Calculated properties

Gd2W3O12 (P213, cubic) was studied in harmonic phonons (r2SCAN, with PBEsol+U's Born charges), where its edge wavenumber ratio ν_high/ν_low for the first gap in the r2SCAN lattice vibration spectrum (1 in the absence of a gap) equals 1.32, its vibrational zero-point energy at the r²SCAN level equals 66.4 meV/atom, its S_vib(298 K, r2SCAN) equals 449 J/(mol K) and its r2SCAN harmonic phonon heat capacity at 298 K equals 323 J/(mol K). Experimentally, Gd2W3O12 (C2/c) has a standard entropy of 385 J/(mol K) (298 K).
MgHgO2 (R-3m, rhombohedral) was studied in r2SCAN, harmonic, where its edge wavenumber ratio ν_high/ν_low for the first gap in the r2SCAN lattice vibration spectrum (1 in the absence of a gap) equals 1.27, its vibrational zero-point energy at the r²SCAN level equals 59.6 meV/atom and its S_vib(298 K, r2SCAN) equals 92.0 J/(mol K).
Sc4SbTe3 (P63/mmc, hexagonal) was studied in r2SCAN, harmonic, where its edge wavenumber ratio ν_high/ν_low for the first gap in the r2SCAN lattice vibration spectrum (1 in the absence of a gap) equals 1.22, its vibrational zero-point energy at the r²SCAN level equals 27.1 meV/atom and its S_vib(298 K, r2SCAN) equals 292.0 J/(mol K).
AgCl (P63/mmc, hexagonal) was studied in r2SCAN, harmonic, where its edge wavenumber ratio ν_high/ν_low for the first gap in the r2SCAN lattice vibration spectrum (1 in the absence of a gap) equals 1, its vibrational zero-point energy at the r²SCAN level equals 18.2 meV/atom and its S_vib(298 K, r2SCAN) equals 96.8 J/(mol K). Measurements on AgCl (chlorargyrite, Fm-3m) find a standard entropy of 96.2 J/(mol K) (298.15 K).
Within r2SCAN+rVV10, harmonic, CdZnTe2 (I-42d, tetragonal) is found to have an edge wavenumber ratio ν_high/ν_low for the first gap in the r2SCAN lattice vibration spectrum (1 in the absence of a gap) of 1.07, a vibrational zero-point energy at the r²SCAN level of 21.3 meV/atom and a S_vib(298 K, r2SCAN) of 176.4 J/(mol K).
Within r2SCAN, harmonic, La4As3S (Cmmm, orthorhombic) (element: S) is found to have an edge wavenumber ratio ν_high/ν_low for the first gap in the r2SCAN lattice vibration spectrum (1 in the absence of a gap) of 1.07, a vibrational zero-point energy at the r²SCAN level of 24.6 meV/atom, a S_vib(298 K, r2SCAN) of 304.8 J/(mol K), an average vibrational frequency of S (r2SCAN) of 193 1/cm, a mean force constant of S (r2SCAN) of 71 N/m and a single-axis r.m.s. atomic displacement √⟨u²⟩ of S at T = 0 K (r2SCAN meta-GGA) of 0.0535 angstrom.
Sc2Te2Se (R-3m, rhombohedral) was studied in r2SCAN+rVV10, harmonic, where its edge wavenumber ratio ν_high/ν_low for the first gap in the r2SCAN lattice vibration spectrum (1 in the absence of a gap) equals 1.06, its vibrational zero-point energy at the r²SCAN level equals 26.7 meV/atom and its S_vib(298 K, r2SCAN) equals 187.5 J/(mol K).
Tl2PdAs4Se8 (P-1, triclinic) was studied in r2SCAN+rVV10, harmonic, where its edge wavenumber ratio ν_high/ν_low for the first gap in the r2SCAN lattice vibration spectrum (1 in the absence of a gap) equals 1.23, its vibrational zero-point energy at the r²SCAN level equals 23.7 meV/atom and its S_vib(298 K, r2SCAN) equals 657 J/(mol K).
Within r2SCAN, harmonic, AgCu2TaS4 (P-42m) is found to have an edge wavenumber ratio ν_high/ν_low for the first gap in the r2SCAN lattice vibration spectrum (1 in the absence of a gap) of 1.08, a vibrational zero-point energy at the r²SCAN level of 36.9 meV/atom and a S_vib(298 K, r2SCAN) of 263.2 J/(mol K).
Within r2SCAN, harmonic, Fe4Ni5Al10 (I4/m, tetragonal) is found to have an edge wavenumber ratio ν_high/ν_low for the first gap in the r2SCAN lattice vibration spectrum (1 in the absence of a gap) of 1, a vibrational zero-point energy at the r²SCAN level of 48.1 meV/atom and a S_vib(298 K, r2SCAN) of 429 J/(mol K).
RuTeSe (P213, cubic) (element: Te) was studied in r2SCAN+rVV10, harmonic, where its edge wavenumber ratio ν_high/ν_low for the first gap in the r2SCAN lattice vibration spectrum (1 in the absence of a gap) equals 1, its vibrational zero-point energy at the r²SCAN level equals 34.7 meV/atom, its S_vib(298 K, r2SCAN) equals 89.1 J/(mol K), its average vibrational frequency of Te (r2SCAN) equals 165 1/cm, its mean force constant of Te (r2SCAN) equals 224 N/m and its single-axis r.m.s. atomic displacement √⟨u²⟩ of Te at T = 0 K (r2SCAN meta-GGA) equals 0.0302 angstrom.
Na2RhF6 (P-31m) was studied in harmonic phonons (r2SCAN, with PBEsol+U's Born charges), where its edge wavenumber ratio ν_high/ν_low for the first gap in the r2SCAN lattice vibration spectrum (1 in the absence of a gap) equals 1.2, its vibrational zero-point energy at the r²SCAN level equals 50.2 meV/atom, its S_vib(298 K, r2SCAN) equals 225.9 J/(mol K) and its r2SCAN harmonic phonon heat capacity at 298 K equals 190.8 J/(mol K).